Simulation summary

We ran r2SCAN shifted to the HSE06 gap on RaY2PdO5 [P4/mbm] and found that its static index of refraction (electronic only) is 2.15, its high-frequency dielectric constant ε_∞ is 4.61, its index of refraction at 589 nm is 2.20, its static electronic birefringence is 0.090, its Δn at 589 nm is 0.111 and its Abbe coefficient is 29.
We ran r2SCAN+rVV10 shifted to the HSE06 gap on C24H32O5 [P1] and found that its static index of refraction (electronic only) is 1.66, its high-frequency dielectric constant ε_∞ is 2.74, its index of refraction at 589 nm is 1.68, its static electronic birefringence is 0.140, its Δn at 589 nm is 0.156 and its Abbe coefficient is 34.